Computed values

Ag5Al7 [Pmm2]
functional: DFT (r2SCAN)
energy above hull: 33 meV/atom
cohesive energy: 3.29 eV/atom
states at Fermi level: 0.31 per eV per atom
unenhanced Sommerfeld coefficient: 8.8 mJ/(mol K²)
density: 6.15 g/cm³

Hf2NiAsP [P6_3/mmc, hexagonal]
functional: DFT (r2SCAN)
energy above hull: 57 meV/atom
cohesive energy: 5.83 eV/atom
states at Fermi level: 0.16 per eV per atom
unenhanced Sommerfeld coefficient: 1.90 mJ/(mol K²)
density: 10.62 g/cm³
formation energy with spin-orbit coupling: -1.097 eV/atom

ordered IrTeBr0.5Cl0.5 [Pmm2, orthorhombic]
functional: r2SCAN+rVV10
energy above hull: 77 meV/atom
cohesive energy: 4.21 eV/atom
states at Fermi level: 0.05 per eV per atom
unenhanced Sommerfeld coefficient: 0.33 mJ/(mol K²)
density: 8.55 g/cm³
formation energy with spin-orbit coupling: -0.364 eV/atom

CuSbF6 [Fm-3m]
functional: DFT (r2SCAN)
energy above hull: 62 meV/atom
cohesive energy: 3.64 eV/atom
states at Fermi level: 0.18 per eV per atom
unenhanced Sommerfeld coefficient: 3.36 mJ/(mol K²)
density: 3.79 g/cm³
formation energy with spin-orbit coupling: -2.171 eV/atom

Ta4Ni3S16 [C2/m, monoclinic]
functional: r2SCAN+rVV10
energy above hull: 61 meV/atom
cohesive energy: 5.01 eV/atom
states at Fermi level: 0.17 per eV per atom
unenhanced Sommerfeld coefficient: 9.2 mJ/(mol K²)
density: 5.46 g/cm³
formation energy with spin-orbit coupling: -0.777 eV/atom

Mg6Cd2Ga [P-62m, hexagonal]
functional: DFT (r2SCAN)
energy above hull: 0.0 meV/atom
cohesive energy: 1.81 eV/atom
states at Fermi level: 0.35 per eV per atom
unenhanced Sommerfeld coefficient: 7.47 mJ/(mol K²)
density: 3.89 g/cm³

EuPaP2 [R-3m]
functional: DFT (r2SCAN)
energy above hull: 6 meV/atom
cohesive energy: 5.34 eV/atom
states at Fermi level: 0.87 per eV per atom
unenhanced Sommerfeld coefficient: 8.16 mJ/(mol K²)
density: 7.67 g/cm³
formation energy with spin-orbit coupling: -1.539 eV/atom

BaSi6 [Cmcm]
functional: DFT (r2SCAN)
energy above hull: 104 meV/atom
cohesive energy: 4.38 eV/atom
states at Fermi level: 0.34 per eV per atom
unenhanced Sommerfeld coefficient: 5.60 mJ/(mol K²)
density: 3.62 g/cm³

Sc3AsTe3 [P6_3/m, hexagonal]
functional: r2SCAN+rVV10
energy above hull: 80 meV/atom
cohesive energy: 4.73 eV/atom
states at Fermi level: 0.06 per eV per atom
unenhanced Sommerfeld coefficient: 0.98 mJ/(mol K²)
density: 4.65 g/cm³
formation energy with spin-orbit coupling: -1.404 eV/atom

YCoRhSi2 [I-4m2, tetragonal]
functional: DFT (r2SCAN)
energy above hull: 21 meV/atom
cohesive energy: 5.68 eV/atom
states at Fermi level: 0.45 per eV per atom
unenhanced Sommerfeld coefficient: 5.30 mJ/(mol K²)
density: 6.62 g/cm³

Ba3LaMg4 [P4/mmm, tetragonal]
functional: DFT (r2SCAN)
energy above hull: 35 meV/atom
cohesive energy: 2.17 eV/atom
states at Fermi level: 0.76 per eV per atom
unenhanced Sommerfeld coefficient: 14.32 mJ/(mol K²)
density: 3.44 g/cm³

FeAuSn2 [P-3m1]
functional: DFT (r2SCAN)
energy above hull: 94 meV/atom
cohesive energy: 3.63 eV/atom
states at Fermi level: 0.41 per eV per atom
unenhanced Sommerfeld coefficient: 3.84 mJ/(mol K²)
density: 9.84 g/cm³
formation energy with spin-orbit coupling: 0.011 eV/atom

Ba2LaTi3O9 [Cmmm, orthorhombic]
functional: r2SCAN+U
energy above hull: 0.0 meV/atom
states at Fermi level: 0.15 per eV per atom
unenhanced Sommerfeld coefficient: 5.4 mJ/(mol K²)
density: 6.16 g/cm³

CeMn4S8 [R-3m, rhombohedral]
functional: DFT (r2SCAN)
energy above hull: 73 meV/atom
cohesive energy: 4.23 eV/atom
states at Fermi level: 0.42 per eV per atom
unenhanced Sommerfeld coefficient: 13.0 mJ/(mol K²)
density: 3.70 g/cm³

Mn3AuN [Pm-3m]
functional: DFT (r2SCAN)
energy above hull: 0.0 meV/atom
cohesive energy: 4.08 eV/atom
states at Fermi level: 0.27 per eV per atom
unenhanced Sommerfeld coefficient: 3.15 mJ/(mol K²)
density: 9.63 g/cm³
formation energy with spin-orbit coupling: -0.518 eV/atom

TiZn3Ga3 [R-3m, rhombohedral]
functional: DFT (r2SCAN)
energy above hull: 19 meV/atom
cohesive energy: 2.73 eV/atom
states at Fermi level: 0.30 per eV per atom
unenhanced Sommerfeld coefficient: 4.90 mJ/(mol K²)
density: 6.53 g/cm³

BiGaCl [P-1]
functional: r2SCAN+rVV10
energy above hull: 50 meV/atom
cohesive energy: 2.88 eV/atom
states at Fermi level: 0.005 per eV per atom
unenhanced Sommerfeld coefficient: 0.036 mJ/(mol K²)
density: 5.87 g/cm³
formation energy with spin-orbit coupling: -0.581 eV/atom

CeFe2Si2 [I4/mmm, tetragonal]
functional: DFT (r2SCAN)
energy above hull: 0.0 meV/atom
cohesive energy: 5.04 eV/atom
states at Fermi level: 0.53 per eV per atom
unenhanced Sommerfeld coefficient: 6.25 mJ/(mol K²)
density: 6.22 g/cm³

RhPdPt2 [P4/mmm]
functional: DFT (r2SCAN)
energy above hull: 34 meV/atom
cohesive energy: 5.23 eV/atom
states at Fermi level: 1.35 per eV per atom
unenhanced Sommerfeld coefficient: 12.76 mJ/(mol K²)
density: 16.75 g/cm³
formation energy with spin-orbit coupling: -0.007 eV/atom

La5GeS4 [I4/m, tetragonal]
functional: r2SCAN+rVV10
energy above hull: 1 meV/atom
cohesive energy: 5.96 eV/atom
states at Fermi level: 0.44 per eV per atom
unenhanced Sommerfeld coefficient: 10.3 mJ/(mol K²)
density: 5.64 g/cm³

YMg2Au2Zn2 [R-3m, rhombohedral]
functional: DFT (r2SCAN)
energy above hull: 40 meV/atom
cohesive energy: 3.01 eV/atom
states at Fermi level: 0.45 per eV per atom
unenhanced Sommerfeld coefficient: 7.42 mJ/(mol K²)
density: 8.03 g/cm³
formation energy with spin-orbit coupling: -0.555 eV/atom

Sc3TiPt12 [P4/mmm, tetragonal]
functional: DFT (r2SCAN)
energy above hull: 0.0 meV/atom
cohesive energy: 6.39 eV/atom
states at Fermi level: 0.59 per eV per atom
unenhanced Sommerfeld coefficient: 22.2 mJ/(mol K²)
density: 16.84 g/cm³
formation energy with spin-orbit coupling: -1.053 eV/atom

BiTiS2 [P3m1]
functional: r2SCAN+rVV10
energy above hull: 48 meV/atom
cohesive energy: 4.49 eV/atom
states at Fermi level: 0.63 per eV per atom
unenhanced Sommerfeld coefficient: 5.96 mJ/(mol K²)
density: 6.33 g/cm³
formation energy with spin-orbit coupling: -1.101 eV/atom

ordered Ca3Mg0.5Zn0.5 [I4/mmm, tetragonal]
functional: DFT (r2SCAN)
energy above hull: 36 meV/atom
cohesive energy: 2.01 eV/atom
states at Fermi level: 0.94 per eV per atom
unenhanced Sommerfeld coefficient: 8.88 mJ/(mol K²)
density: 1.94 g/cm³